Simulation summary

Q: What does r2SCAN give for the Ba$_2$Mn$_2$OSe$_2$F$_2$ (001) surface (space group I4/mmm) (outermost layer half a plane of Se, subsurface Ba, from the bulk band edges)?
A: The valence band maximum below the vacuum level is 5.1 eV.

Q: What does r2SCAN+rVV10 give for La$_3$BiN (space group P6$_3$/mmc)?
A: The mean Bader basin volume V$_{Bader}$ of La is 24.8 Å3, the mean Bader basin volume V$_{Bader}$ of Bi is 44.3 Å3 and the mean Bader basin volume V$_{Bader}$ of N is 13.6 Å3.

Task: estimate the r2SCAN+rVV10 result for Mg$_2$PN$_3$(100) with a MgAg(110) overlayer (remark: this method failed a lab check: work of separation).
Answer: work of separation 1.05 J/m^2

Task: estimate the r2SCAN result for MgAl$_2$GeN$_4$ (space group I$\bar{4}$2m).
Answer: absolute value of eQV_zz/h at the aluminum nucleus 2.87 MHz, highest ν$_{NQR}$(Al) 0.861 MHz, V$_{zz}$(Ge) -3.10 ×10²¹ V/m², η$_Q$(Ge) 0.00, absolute value of eQV_zz/h at the germanium nucleus 14.7 MHz and highest ν$_{NQR}$(Ge) 2.45 MHz

Task: estimate the DD-RSH-CAM result for BaMgAsH (space group P3m1) (constrained to the BaMgSbH lattice).
Answer: theoretical bandgap energy 2.1 eV

Q: What does r2SCAN give for the (0001) surface of cesium-intercalated graphite (CsC$_8$) (space group P6$_2$22) (outermost layer half a plane of Cs, subsurface 8 C)?
A: The perpendicular relaxation of the outermost cesium atoms away from the slab's central plane is -0.05 Å.

Task: estimate the r2SCAN result for MgGaN (space group P4/nmm).
Answer: shear elastic modulus 77.6 GPa, Young's modulus 190 GPa, transverse contraction ratio 0.23, crystal density 4.78 g/cm^3, incompressibility K 113 GPa and universal anisotropy index A^U 0.83

Task: estimate the r2SCAN result for Sr$_2$(O$_2$)F$_2$ (space group C2/m) (evaluated at temperature T = 300 K).
Answer: median mean free path (MFP) of heat-conducting phonons 19 nm, median group velocity v$_g$ of the heat carriers 2.7 km/s and κ-weighted median phonon relaxation time 6.3 ps